Computed values

With r2SCAN+rVV10, we obtain for Ibam SiSe2(010) on Fdd2 Sr3P4(100), fit 3 a shortest interatomic distance across the interface of 2.17 Å. Calculations on a ThTe (110)/zinc-blende BN (110) junction with r2SCAN+rVV10 yield a shortest interatomic distance across the interface of 2.35 Å and an interface dipole potential of -1.99 eV.